Calculated properties

r2SCAN+rVV10 run on YPd₃Bi₃ in No. 143 finished: mean atomic volume = 24 Å^3/atom
r2SCAN+U run on Cs₂RbMn₂F₇ in No. 139 finished: c_V(298 K) = 0.466 kJ/(kg K)
r2SCAN run on CrMnAs in No. 216 finished: CIE L* = 68, CIE a* = -1, CIE b* = -2, C* = 3
r2SCAN+rVV10, corrected for spin-orbit coupling run on rhombohedral bismuth telluride in No. 166 finished: formation enthalpy = -0.2 eV per atom; vs measured: formation enthalpy = -77.4 kJ/mol (298 K)
r2SCAN+U run on Ra2CoMoO6 in Fm-3m finished: average Bader charge of Ra = 1.64 e, average Bader charge of Co = 1.43 e, average Bader charge of Mo = 2.84 e, average Bader charge of O = -1.26 e
PBEsol+DMFT run on Fe₈In in No. 12 finished: largest long-lived d-shell local moment in the paramagnetic state = 2.000 μ_B, instantaneous d-shell moment (maximum over sites) = 2.455 μ_B
r2SCAN run on BaSi7P10 in P1 finished: electron effective mass m* = 0.39 mₑ
r2SCAN run on LiGdPtSn in F-43m finished: incompressibility = 100 GPa
r2SCAN+U+rVV10 run on VH₂Cl₆ in No. 5 finished: N_V (300 K) = 3.8e+20 cm⁻³, spacing between the uppermost valence band and the next one of like spin = 0.00 eV, energy offset to the valence-band maximum of the other spin channel = 1.64 eV
r2SCAN run on LaAuGa in Pnma finished: DOS at E_F with SOC = 0.78 per eV per atom
HSE06+SOC run on Ba₂SrWO₆ in No. 148, p-type carriers finished: maximum power factor divided by relaxation time at 300 K = 28 ×10¹⁰ W/(m K² s), maximum power factor divided by relaxation time at 600 K = 30 ×10¹⁰ W/(m K² s), maximum power factor divided by relaxation time at 900 K = 32 ×10¹⁰ W/(m K² s)
HSE06 run on PbS₃ in No. 11, (100) slab, Pb termination above S, from the bulk band edges finished: surface ionization potential = 4.9 eV
HSE06 run on ScHfB₄ in No. 71 finished: formation enthalpy = -1.0 eV per atom
M08-SO run on C₂H₃AuClN in No. 11, external pressure of 1.5 GPa finished: calculated VBM–CBM gap = 6.4 eV
AM05 run on Cd4SSeTe2 in R3m (remark: doubtful: it includes the strain energy of another functional's geometry) finished: formation enthalpy = -0.5 eV per atom
r2SCAN run on Y₂CuZn₄Al₃ in No. 115 finished: 4d orbital population per Y atom (occupied states) = 2.4, occupied Y 4d band centre relative to E_F = -2.00 eV, 3d orbital population per Cu atom (occupied states) = 9.7, occupied Cu 3d band centre relative to E_F = -2.92 eV, 3d orbital population per Zn atom (occupied states) = 9.9, occupied Zn 3d band centre relative to E_F = -7.59 eV
r2SCAN run on BaIr₃Ge₂ in No. 191 finished: d_NN(Ir–Ge) = 2.52 Å, d_NN(Ba–Ge) = 3.37 Å
r2SCAN run on Ca4Sb6O19 in I23 finished: DOS effective mass m_d* of the conduction band = 0.40 mₑ, effective density of states in the conduction band at 300 K = 6.4e+18 cm⁻³, energy offset of the second conduction band from the first = 2.18 eV, hole effective mass = 3.5 mₑ, m_dh* = 2.9 mₑ, N_V (300 K) = 1.2e+20 cm⁻³
PBEsol run on LaCaSi₄ in No. 119 finished: electrical resistivity at 300 K = 31 μΩ·cm
r2SCAN+rVV10 run on AsSe in P-3m1 finished: CIE L* = 83, CIE a* = 0.00, CIE b* = -5, C* = 5
r2SCAN+U run on CeCu3Cr4O12 in Im-3 finished: intraband plasma frequency = 0.46 eV, root-mean-square Fermi velocity = 0.98 ×10⁵ m/s, electrical resistivity times electron MFP = 247 ×10⁻¹⁶ Ω m², spin polarization of the current = 89 %
r2SCAN run on FeIr2 in C2/m, 193Ir Mössbauer spectrum finished: ⟨δ⟩ relative to Ir metal = 0.40 mm/s
r2SCAN+rVV10 run on Bi2SeS2 in R-3m finished: occupied S 3p band center relative to the valence band maximum = -2.30 eV
r2SCAN+D3(BJ) run on CAsF5N2OSe2 in P21/c finished: calculated minimum direct band gap = 2.417 eV